r2SCAN+U gives Ca5Mn4O9 (Cm) an energy above hull of 24 meV/atom and a density of 4.18 g/cm³.

r²SCAN gives NaP5 (Pnma) an energy above hull of 10 meV/atom, a cohesive energy of 3.25 eV/atom and a density of 2.33 g/cm³.

r²SCAN predicts that Li5GeP3 (P21/c) has an energy above hull of 19 meV/atom, a cohesive energy of 3.08 eV/atom and a density of 2.32 g/cm³. Experiment gives Li5GeP3 (CaF2 type, Fm-3m) a density of 2.18 g/cm³ (X-ray density).

r²SCAN gives Sr2Zn(SeO3)3 (P-1) an energy above hull of 0.0 meV/atom, a cohesive energy of 4.32 eV/atom and a density of 4.55 g/cm³.

r²SCAN gives YTaON2 (P-1) an energy above hull of 14 meV/atom, a cohesive energy of 7.13 eV/atom, a density of 8.46 g/cm³ and a formation energy with spin-orbit coupling of -2.232 eV/atom.

r2SCAN+rVV10 gives C14H9NOS (P21) an energy above hull of 245 meV/atom, a cohesive energy of 5.37 eV/atom and a density of 1.44 g/cm³.

r2SCAN+rVV10 gives P4O3S6 (P21/m) an energy above hull of 12 meV/atom, a cohesive energy of 4.00 eV/atom and a density of 2.22 g/cm³. Measurements on it find a density of 2.13 g/cm³ (monoclinic).

r2SCAN+U predicts that RbPbCuF6 (Imma) has an energy above hull of 98 meV/atom, a density of 5.24 g/cm³ and a formation energy with spin-orbit coupling of -2.242 eV/atom.

r2SCAN+rVV10 predicts that Th(HPO3)2 (P-3m1) has an energy above hull of 14 meV/atom, a cohesive energy of 5.64 eV/atom, a density of 4.22 g/cm³ and a formation energy with spin-orbit coupling of -2.436 eV/atom.

r²SCAN predicts that K2OsO2(OH)4 (I4/mmm) has an energy above hull of 250 meV/atom, a cohesive energy of 3.87 eV/atom, a density of 4.41 g/cm³ and a formation energy with spin-orbit coupling of -1.094 eV/atom.

r2SCAN+rVV10 gives K4Na2AsP (P-6m2) an energy above hull of 1 meV/atom, a cohesive energy of 2.04 eV/atom and a density of 2.08 g/cm³.

r²SCAN gives Eu3(BO3)2 (C2/c) (remark: One compound that might be among its lowest competing phases, Eu12O3(BO3)8 (structure by analogy, space group P-62m, with 47 atoms in its primitive cell), went uncalculated, so the energy above the hull may be too low) an energy above hull of 2 meV/atom.

r2SCAN+rVV10 predicts that RbNaBeBr4 (P21/m) has an energy above hull of 6 meV/atom, a cohesive energy of 3.29 eV/atom and a density of 3.59 g/cm³.

r²SCAN predicts that Mg3P2 (trimagnesium diphosphide) (P-3m1) has an energy above hull of 38 meV/atom, a cohesive energy of 3.17 eV/atom and a density of 2.30 g/cm³. In the lab, Mg3P2 (Ia-3) shows a density of 2.055 g/cm³.

r2SCAN+rVV10 gives C16H14N2O2S (P-1) an energy above hull of 210 meV/atom, a cohesive energy of 5.09 eV/atom and a density of 1.47 g/cm³.

r2SCAN+U gives Li2FeSi4O10 (P-1) an energy above hull of 52 meV/atom and a density of 2.77 g/cm³.

r²SCAN predicts that CuSc2InS4 (Cmcm) has an energy above hull of 77 meV/atom, a cohesive energy of 4.74 eV/atom and a density of 4.08 g/cm³.

r²SCAN gives wurtzstannite CZGeS an energy above hull of 6 meV/atom, a cohesive energy of 3.68 eV/atom and a density of 4.41 g/cm³. Measurements on it find a density of 4.35 g/cm³ (orthorhombic wurtz-stannite, calculated from X-ray cell).

r²SCAN gives Ag2SnF7 (C2/c) an energy above hull of 28 meV/atom, a cohesive energy of 3.48 eV/atom, a density of 5.76 g/cm³ and a formation energy with spin-orbit coupling of -1.967 eV/atom.

r²SCAN predicts that Cs3PO4 (cesium orthophosphate) (Pnma) has an energy above hull of 0.0 meV/atom, a cohesive energy of 4.45 eV/atom and a density of 4.63 g/cm³.

r²SCAN gives NaEuCr2O8 (I-4) an energy above hull of 21 meV/atom, a cohesive energy of 4.97 eV/atom and a density of 4.57 g/cm³.

r2SCAN+rVV10 predicts that Rb2LiPBr6 (Fm-3m) has an energy above hull of 46 meV/atom, a cohesive energy of 2.83 eV/atom and a density of 3.95 g/cm³.

r2SCAN+rVV10 predicts that Pb4Bi2S7 (R-3m) has an energy above hull of 18 meV/atom, a cohesive energy of 3.57 eV/atom, a density of 7.19 g/cm³ and a formation energy with spin-orbit coupling of -0.450 eV/atom.

r²SCAN gives HfSnGe2O7 (C2) an energy above hull of 90 meV/atom, a cohesive energy of 5.60 eV/atom, a density of 6.18 g/cm³ and a formation energy with spin-orbit coupling of -2.206 eV/atom.

r2SCAN+rVV10 predicts that HgAsS2 (C2) has an energy above hull of 47 meV/atom, a cohesive energy of 2.64 eV/atom, a density of 5.79 g/cm³ and a formation energy with spin-orbit coupling of -0.158 eV/atom.

r2SCAN+rVV10 predicts that KBaTaS4 (P21/m) has an energy above hull of 16 meV/atom, a cohesive energy of 5.10 eV/atom, a density of 3.91 g/cm³ and a formation energy with spin-orbit coupling of -1.697 eV/atom.

r²SCAN gives FrLiPbO3 (P21/m) an energy above hull of 12 meV/atom, a density of 7.63 g/cm³ and a formation energy with spin-orbit coupling of -1.386 eV/atom.

r2SCAN+rVV10 predicts that cyclotriborazane (B3N3H12) has an energy above hull of 53 meV/atom, a cohesive energy of 3.83 eV/atom and a density of 1.02 g/cm³. As measured, B3N3H12 (orthorhombic) has a density of 0.96 g/cm³ (298 K).

r2SCAN+U+rVV10 predicts that Tl2InTiBr6 (P-1) has an energy above hull of 33 meV/atom, a density of 5.34 g/cm³ and a formation energy with spin-orbit coupling of -1.036 eV/atom.

r2SCAN+rVV10 predicts that LiAg2UCl8 (P2/m) has an energy above hull of 57 meV/atom, a cohesive energy of 3.57 eV/atom, a density of 4.17 g/cm³ and a formation energy with spin-orbit coupling of -1.544 eV/atom.

r²SCAN predicts that Bi(SO4)F (Pnma) has an energy above hull of 4 meV/atom, a cohesive energy of 4.18 eV/atom, a density of 5.34 g/cm³ and a formation energy with spin-orbit coupling of -1.596 eV/atom.

r2SCAN+rVV10 gives C16H14Cl2O2 (P-1) an energy above hull of 223 meV/atom, a cohesive energy of 4.97 eV/atom and a density of 1.49 g/cm³.